Fe2VAl (P4/mmm, No. 123); r2SCAN; volume of the conventional unit cell (12 atoms) 135.8 Å³; volume per atom 11.32 Å³
AgIn5Se8 (P-42m, No. 111); r2SCAN+rVV10; volume of the conventional unit cell 396.3 Å³; number of atoms in the cell 14; volume per atom 28.31 Å³